According to DFT (PBE), rock-salt YbS in Fm-3m (remark: doubtful) has a unit cell volume (8 atoms) of 180.5 Å³ and a volume per atom of 22.56 Å³.